{"compound": "CaYbInS₄", "space_group": "No. 62", "system": "calculated at 600 K", "method": "r2SCAN+rVV10", "third-order anharmonic force in classically sampled thermal configurations as a percent of the harmonic force": 30, "four-phonon percentage of the total scattering rate of heat-carrying phonons": 16, "coherence contribution to lattice thermal conductivity in percent": 10}
{"compound": "Sr2ScAlS5", "space_group": "Cmc21", "system": "at 600 K", "method": "DFT-r2SCAN", "third-order anharmonic force in classically sampled thermal configurations as a percent of the harmonic force": 26, "four-phonon percentage of the total scattering rate of heat-carrying phonons": 17, "coherence contribution to lattice thermal conductivity in percent": 20}
{"compound": "KZn₄AsP₂", "space_group": "No. 166", "system": "calculated at 300 K", "method": "DFT-r2SCAN", "third-order anharmonic force in classically sampled thermal configurations as a percent of the harmonic force": 25, "four-phonon percentage of the total scattering rate of heat-carrying phonons": 25, "coherence contribution to lattice thermal conductivity in percent": 13}
{"compound": "Zn2SiSe4", "space_group": "I-42m", "system": "at 300 K", "method": "DFT-r2SCAN", "third-order anharmonic force in classically sampled thermal configurations as a percent of the harmonic force": 17, "four-phonon percentage of the total scattering rate of heat-carrying phonons": 9, "coherence contribution to lattice thermal conductivity in percent": 1}